DFT results

PET-OMat-S (machine-learned potential) gives rock-salt ScP (Fm-3m) a volume of the conventional unit cell of 150.6 Å³ and a number of atoms in the cell of 8.
r2SCAN+rVV10 gives C<sub>15</sub>H<sub>9</sub>I<sub>2</sub>N (P-1, no. 2) a volume of the unit cell of 657.7 Å³ and a number of formula units Z of 2.
r²SCAN predicts that Cs<sub>4</sub>PaO<sub>5</sub> (I4, no. 79) has a unit cell volume (Z = 2) of 497.8 Å³.
r2SCAN+rVV10 gives NbSb (P6<sub>3</sub>/mmc, no. 194) a unit cell volume (4 atoms) of 83.76 Å³.
r2SCAN+rVV10 gives In<sub>2</sub>PaCl<sub>6</sub> (P2<sub>1</sub>/c, no. 14) a unit-cell volume (Z = 2) of 545.0 Å³ and a volume per atom of 30.28 Å³.
LAK gives Fe<sub>3</sub>Al<sub>2</sub>Si<sub>4</sub> (Cmcm, no. 63) a volume of the conventional unit cell (36 atoms) of 452.5 Å³.
DFT-LDA gives UCr<sub>2</sub> (Fd-3m, no. 227) a volume of the conventional unit cell (Z = 8) of 334.2 Å³ and a volume per atom of 13.93 Å³.
SCAN gives wurtzite beryllium oxide (P6<sub>3</sub>mc, no. 186) a volume of the conventional unit cell of 27.25 Å³ and a number of atoms in the cell of 4.